Computed values

r2SCAN+rVV10 gives tetragonal CuHg2GaTe4 in #121 a phonon band centre of 107 cm^-1, a Debye temperature from the mean lattice vibrational frequency of 205 K, a largest phonon band gap of 16 cm^-1, a zero-point energy correction of 19.9 meV atom⁻¹ and an isochoric specific heat capacity (298 K) of 0.186 J g⁻¹ K⁻¹.
r2SCAN gives rhombohedral HfZr3C3N in #160 a formation energy of -1.3 eV per atom.